Computed values

Co4Pd (space group R-3m, No. 166) / GGA-PBEsol / magnetic moment per formula unit: 7.07 μB
YbSb2S4 (space group Pnma, No. 62) / r²SCAN / magnetic moment per formula unit: 0.00 μB
Ca3Mn3(AsO4)4 (space group P21/c, No. 14) / r2SCAN+U / magnetic moment per formula unit: 0.00 μB
Sc2GeSe (space group R-3m, No. 166) / HSE / magnetic moment per formula unit: 0.00 μB
NaIrS2 (space group R-3m) / r2SCANh / magnetic moment per formula unit: 0.00 μB
ScMg3 (space group I-43m, No. 217) / r²SCAN / magnetic moment per formula unit: 0.00 μB
Hf5Mn4In (space group P4/mmm) / r²SCAN / magnetic moment per formula unit: 0.00 μB
Ca4Zn3FeSi8O24 (space group P1, No. 1) / r2SCAN+U / magnetic moment per formula unit: 4.0 μB
ErV2Ga4 (space group I4/mmm) / r²SCAN (remark: 4f moments left out) / magnetic moment per formula unit: 0.00 μB
Ca4TiSn3Si4O20 (space group P-1, No. 2) / HSE / magnetic moment per formula unit: 0.00 μB
Li4Nb4WMo4B27 (space group P31m, No. 157) / r²SCAN / magnetic moment per formula unit: 0.00 μB
Ca2Sb (space group I4/mmm, No. 139) / r2SCAN+rVV10 / magnetic moment per formula unit: 0.00 μB
Ca2Ti3O8 (space group R-3m, No. 166) / PBE0 / magnetic moment per formula unit: 0.00 μB
K3Cu3Ta2S8 (space group C2/c, No. 15) / r2SCAN+rVV10 / magnetic moment per formula unit: 0.00 μB
Ir2Pt3P10 (space group Pc, No. 7) / r²SCAN / magnetic moment per formula unit: 0.00 μB
CaPtGa2 (space group Cmcm, No. 63) / r²SCAN / magnetic moment per formula unit: 0.00 μB
Na3Bi3O8 (space group C2/m, No. 12) / r²SCAN / magnetic moment per formula unit: 0.00 μB
Mn2RuGa (space group P4/mmm) / MS2 (remark: not the ground state) / magnetic moment per formula unit: 4.85 μB
Li5Ba6Cu5MgGe4Si2S24 (space group P1, No. 1) / r²SCAN / magnetic moment per formula unit: 0.00 μB
AgSn2Sb3 (space group Immm, No. 71) / r²SCAN / magnetic moment per formula unit: 0.00 μB
NaBiTc2O6 (space group Pmn21) / r2SCAN+rVV10 / magnetic moment per formula unit: 0.00 μB
L12 CrNi3 (space group Pm-3m, No. 221) / r²SCAN / magnetic moment per formula unit: 2.19 μB
Sr2FeCrO5 (space group Ima2, No. 46) / r2SCAN+U / magnetic moment per formula unit: 0.00 μB
NaLi2 (space group Fd-3m, No. 227) / r²SCAN / magnetic moment per formula unit: 0.00 μB
MnPdAl2 (space group P4/mmm, No. 123) / TM / magnetic moment per formula unit: 2.09 μB
PdBe2 (space group I4/mmm) / r²SCAN / magnetic moment per formula unit: 0.00 μB
WOSe (space group Pnma, No. 62) / r2SCAN+rVV10 / magnetic moment per formula unit: 0.00 μB
TlMgMnCl5 (space group C2/c, No. 15) / r2SCAN+U+rVV10 / magnetic moment per formula unit: 0.00 μB
Mg3Au (space group I4/mmm) / GGA-PBEsol / magnetic moment per formula unit: 0.00 μB
Ga2CrO5 (space group P63/mmc, No. 194) / r2SCAN+U (remark: the magnetic order is undecided) / magnetic moment per formula unit: 2.0 μB
Y2GaIrW2O12 (space group P21, No. 4) / r²SCAN / magnetic moment per formula unit: 0.00 μB
La4SbO4Cl2 (space group I4/mmm, No. 139) / r2SCAN+rVV10 / magnetic moment per formula unit: 0.00 μB